ordered K1.5Na0.5HfO3 (No. 12) was studied in DFT (r2SCAN), where its potassium 3p occupation number per atom equals 6.0, its centroid of the occupied K 3p PDOS (E_VBM = 0) equals -12.14 eV, its hafnium 5d occupation number per atom equals 1.7, its centroid of the occupied Hf 5d PDOS (E_VBM = 0) equals -2.35 eV, its oxygen 2p occupation number per atom equals 5.1 and its centroid of the occupied O 2p PDOS (E_VBM = 0) equals -1.36 eV.
Within r2SCAN with spin–orbit coupling, isokite (CaMgPO4F) is found to have a valence-band spin-splitting energy of 0.00 meV, a spin-splitting parameter α of the valence band of 0.00 eV Å, an energy separation of the spin-split conduction bands of 0.00 meV and a conduction-band spin-splitting coefficient α of 0.00 eV Å.
Within DFT (r2SCAN), ordered Ge0.125Si0.875 (No. 8) ((010) in-plane biaxial strain of +1.6%, no out-of-plane cell relaxation) (remark: doubtful) is found to have an electron effective mass of 0.27 m_0.
Within DFT (r2SCAN), the strontium lead platinum oxide Sr2PbPtO6 (No. 14) is found to have an E above hull of 19 meV atom⁻¹, a cohesive energy (E_coh) of 4.72 eV per atom, a crystallographic density Dx of 8.21 g/cm^3 and a DFT+SOC formation energy of -1.797 eV per atom.
SrLa3Ti4O12 (P1) was studied in r2SCAN+U, where its electron effective mass equals 2.10 m_0.
Within DFT (PBEsol), the lanthanum cobalt silicide LaCoSi3 (No. 107) is found to have a volume of 16.4 A^3/atom.
Within DFT (r2SCAN), CaCu5-type Ni5Th is found to have a log-log slope of magnetic moment versus volume of 1.62 and a hydrostatic bulk modulus of 173 GPa.
Within DFT (r2SCAN), Al2ZnSe2S2 (No. 6) is found to have a b-axis hole mass mh,b of 0.51 m_0 and a mh* (∥ a) of 4.3 m_0.
VScSbO6 (No. 15) (600 K) was studied in r2SCAN+U, where its 3rd-order/2nd-order force ratio in percent for thermal displacements with classical statistics equals 20, its percentage share of four-phonon interactions in the scattering of heat-conducting phonons equals 6 and its Wigner coherence term as a percentage of total κL equals 21.
YH2Br (No. 164) (600 K) was studied in r2SCAN+rVV10, where its median velocity of phonons carrying heat along the best-conducting direction equals 2.1 km s⁻¹ and its median lifetime of the phonons responsible for heat conduction along the easiest heat-flow direction equals 4.6 ps.
Electrons in orthorhombic SiP (Cmc21) was studied in r2SCAN with spin–orbit coupling, where its thermoelectric power (TEP) at 600 K with doping of 1e+18 per cubic centimetre equals -670 uV/K, its thermoelectric power (TEP) at 600 K with doping of 1e+19 per cubic centimetre equals -472 uV/K, its thermoelectric power (TEP) at 600 K with doping of 1e+20 per cubic centimetre equals -278 uV/K and its thermoelectric power (TEP) at 600 K with doping of 1e+21 per cubic centimetre equals -112 uV/K.
LiV2F10·2H2O (No. 1) was studied in r2SCAN+U+rVV10, where its formation energy equals -2.36 eV per atom.
the cadmium sulfide (10-10)–tantalum diboride interface was studied in r2SCAN with HSE06 band edges (remark: this method failed a lab check: a barrier's change between two contacts on one III–V crystal; this method failed a lab check: a barrier's change between two nitrides or other such compounds on Si or Ge), where its ΦBn equals -0.174 eV and its ΦBp equals 2.34 eV.
Within r2SCAN+rVV10, cubic Laves phase PrPt2(111) grown on hexagonal neodymium(0001) is found to have a W_sep of 2.71 J/m2, a shortest interatomic distance across the interface of 2.74 Å and a contact potential difference Φ(film) − Φ(substrate) of 0.383 eV.
the potassium dysprosium bismuth selenide K3DyBi2Se6 (No. 12) was studied in r2SCAN+rVV10, where its potassium 3p occupation number per atom equals 6.0, its centroid of the occupied K 3p PDOS (E_VBM = 0) equals -13.23 eV, its dysprosium 5d occupation number per atom equals 1.8, its bismuth 6s occupation number per atom equals 2.0, its centroid of the occupied Bi 6s PDOS (E_VBM = 0) equals -9.72 eV and its bismuth 6p occupation number per atom equals 2.2.
VAs2O7 (No. 4) was studied in r2SCAN+U, where its vib. free energy (50 K) equals 78 meV atom⁻¹, its vib. free energy (100 K) equals 77 meV atom⁻¹, its vib. free energy (200 K) equals 68 meV atom⁻¹, its vib. free energy (298 K) equals 53 meV atom⁻¹, its vib. free energy (600 K) equals -27 meV atom⁻¹ and its vib. free energy (1000 K) equals -187 meV atom⁻¹.